Computed values

Compound, Symmetry, Theory, Result
orthorhombic Cu3Zn2Al, Cmmm, r²SCAN, absorptive part of the interband relative permittivity at 0.5 eV 31; absorptive part of the interband relative permittivity at 0.75 eV 12; absorptive part of the interband relative permittivity at 1 eV 4.0; absorptive part of the interband relative permittivity at 1.25 eV 2.0; absorptive part of the interband relative permittivity at 1.5 eV 1.3; absorptive part of the interband relative permittivity at 2 eV 12
cubic CeMnNi4, F-43m, r²SCAN, absorptive part of the interband relative permittivity at 3 eV 14; absorptive part of the interband relative permittivity at 5 eV 9.3
tetragonal Rb2NiBr4Cl2, I4/mmm, r2SCAN+U+rVV10, absorptive part of the interband relative permittivity at 0.5 eV 12; absorptive part of the interband relative permittivity at 0.75 eV 6.4; absorptive part of the interband relative permittivity at 1 eV 6.5; absorptive part of the interband relative permittivity at 1.25 eV 3.2; absorptive part of the interband relative permittivity at 1.5 eV 0.79; absorptive part of the interband relative permittivity at 2 eV 0.75
MoCr, Pm-3m, r²SCAN, absorptive part of the interband relative permittivity at 3 eV 32; absorptive part of the interband relative permittivity at 5 eV 14
orthorhombic Mg2Pt3In, Cmmm, r²SCAN, absorptive part of the interband relative permittivity at 0.5 eV 47; absorptive part of the interband relative permittivity at 0.75 eV 28; absorptive part of the interband relative permittivity at 1 eV 21; absorptive part of the interband relative permittivity at 1.25 eV 17; absorptive part of the interband relative permittivity at 1.5 eV 15; absorptive part of the interband relative permittivity at 2 eV 13
orthorhombic Zr4Ru3Rh, Pmmm, r²SCAN, absorptive part of the interband relative permittivity at 0.5 eV 61; absorptive part of the interband relative permittivity at 0.75 eV 41; absorptive part of the interband relative permittivity at 1 eV 29; absorptive part of the interband relative permittivity at 1.25 eV 27; absorptive part of the interband relative permittivity at 1.5 eV 25; absorptive part of the interband relative permittivity at 2 eV 17
IrPt2Zn3, Cmmm, r²SCAN, absorptive part of the interband relative permittivity at 0.5 eV 22; absorptive part of the interband relative permittivity at 0.75 eV 23; absorptive part of the interband relative permittivity at 1 eV 30; absorptive part of the interband relative permittivity at 1.25 eV 30; absorptive part of the interband relative permittivity at 1.5 eV 26; absorptive part of the interband relative permittivity at 2 eV 19
monoclinic Sc2Pt4Ga3, C2/m, r²SCAN, absorptive part of the interband relative permittivity at 3 eV 11; absorptive part of the interband relative permittivity at 5 eV 9.5
orthorhombic Mg5Pt6Cu, Immm, r²SCAN, absorptive part of the interband relative permittivity at 3 eV 11; absorptive part of the interband relative permittivity at 5 eV 5.8
monoclinic Ag4Au3, C2/m, r²SCAN, absorptive part of the interband relative permittivity at 3 eV 5.0; absorptive part of the interband relative permittivity at 5 eV 4.2
tetragonal ZnInGa3, I4mm, r²SCAN, absorptive part of the interband relative permittivity at 3 eV 11; absorptive part of the interband relative permittivity at 5 eV 2.2
monoclinic Ta2IrSe6, C2/m, r2SCAN+rVV10, absorptive part of the interband relative permittivity at 3 eV 10; absorptive part of the interband relative permittivity at 5 eV 11